DFT results

compound	system	functional	remark	result
Ge/Si(001) heterojunction with F incorporated interstitially at the interface	1.69×10¹⁴ per cm²	HSE06	-	energy of the interstitial configuration in the interior of silicon, measured from the primary interface site 0.08 eV; E(interstitial at interface) − E(main interface site) 0.00 eV; energy of the interstitial configuration in the interior of germanium, measured from the primary interface site 0.09 eV
Sn replacing Al, Ga or In at the interface of In₀.₅Al₀.₅P grown on (001) In₀.₅Ga₀.₅P	1.55×10¹⁴ per cm²	r²SCAN	-	site energy when replacing aluminum in the interior of In₀.₅Al₀.₅P, with the main interface site taken as zero 0.07 eV; site energy when replacing indium in the interior of In₀.₅Al₀.₅P, with the main interface site taken as zero 0.00 eV
N-for-C substitution at the interface of an Ti(0001) film on 4H-SiC(0001)	3.05×10¹⁴ per cm²	r²SCAN	an idealized interface; this method failed its lab check on Si and Ge	ΔE(X_C, 4H-SiC bulk) vs. main interface site 0.95 eV; substitutional impurity energy on the C site in the sixth atomic layer of 4H-SiC, relative to the main interface site 0.77 eV; energy difference with respect to the main interface site for an impurity on an C lattice site in the fourth atomic plane of the 4H polytype of SiC 0.48 eV; layer-resolved impurity site energy, carbon site, atomic layer 2 of SiC (4H polytype), vs. main interface site 0.00 eV
TiGe₂(010)/Ge(001) contact with Sn dopant atoms on interfacial Ge sites	1.24×10¹⁴ per cm²	HSE06	the contact is strongly strained; an idealized interface; the same calculation in r2SCAN failed its lab check	energy on the substitutional site in the interior of Ge relative to the main interface site 0.32 eV; E_rel (substitutional, Ge atomic layer 3, main interface site = 0) 0.11 eV; energy difference ΔE (substitutional site in the 2nd Ge atomic plane minus main interfacial site) 0.00 eV; E(Ge site, 1st atomic layer of Ge) − E(main interface site) 0.00 eV; site energy when replacing germanium in the interior of TiGe₂, with the main interface site taken as zero 0.35 eV
NiGe(212)/Ge(001) contact with Se dopant atoms on interfacial Ge sites	1.55×10¹⁴ per cm²	r²SCAN	the contact is strongly strained; an idealized interface; this method failed its lab check	energy on the substitutional site in the interior of Ge relative to the main interface site 1.69 eV; energy at the substitutional site in the seventh Ge atomic layer relative to the main interface site 1.56 eV; E_rel (substitutional, Ge atomic layer 3, main interface site = 0) 0.65 eV; E(Ge site, 1st atomic layer of Ge) − E(main interface site) 0.00 eV; E(Ge site, 2nd NiGe atomic layer) − E(main interface site) 0.21 eV; site energy when replacing germanium in the interior of NiGe, with the main interface site taken as zero 0.65 eV
Nb in place of Ti at the interface of TiSi(111) on Si(001)	1.12×10¹⁴ per cm²	HSE06	an idealized interface; the same calculation in r2SCAN failed its lab check	E(Ti site, 2nd TiSi atomic layer) − E(main interface site) 0.00 eV; site energy when replacing titanium in the interior of TiSi, with the main interface site taken as zero 0.08 eV
Ge_Si at the abrupt SiO₂/Si(001) interface	1.69×10¹⁴ per cm²	r²SCAN	energies inside the oxide are probably several eV too high; an idealized interface; this method failed its lab check	site energy when replacing silicon in the interior of SiO₂, with the main interface site taken as zero 3.85 eV
substitutional Mg on the Ga site at the Pt(110)/β-Ga₂O₃(100) interface	1.89×10¹⁴ per cm²	HSE06	a lone dopant may differ; an idealized interface; the same calculation in r2SCAN failed its lab check on Si and Ge	energy difference from the main interface site for a dopant replacing Ga in the fourth atomic plane of beta-Ga₂O₃ 0.89 eV; ΔE(X_Ga, 1st atomic layer of β-Ga₂O₃) vs. main interface site 0.00 eV
oxygen in an interstitial site at the interface of a CoSi₂(001) film on Si(001), the interface having half a plane of Co atoms	1.69×10¹⁴ per cm²	HSE06	the contact is strongly strained; an idealized interface; the same calculation in r2SCAN failed its lab check	energy of the interstitial configuration in the interior of silicon, measured from the primary interface site 0.48 eV; E(interstitial at interface) − E(main interface site) 0.00 eV; ΔE (interstitial in CoSi₂ interior minus main interface site) 1.60 eV
N substituting for Ge or Si at the interface between Si₀.₅Ge₀.₅ and the Ge(001) substrate	1.55×10¹⁴ per cm²	HSE06	another sort of site lies lower; the alloy is an ordered stand-in	energy on the substitutional site in the interior of Ge relative to the main interface site 0.50 eV; E(interstitial at interface) − E(main interface site) -0.96 eV; E(Si site, 2nd Si₀.₅Ge₀.₅ atomic layer) − E(main interface site) 0.00 eV
Y₃Si₅(0001)/Si(111) contact with Ga dopant atoms on interfacial Si sites	1.3×10¹⁴ per cm²	r²SCAN	a nearly equal site gives another shift; an idealized interface; this method failed its lab check	E(Si site, 2nd Y₃Si₅ atomic layer) − E(main interface site) 0.06 eV; site energy when replacing silicon in the interior of Y₃Si₅, with the main interface site taken as zero -0.07 eV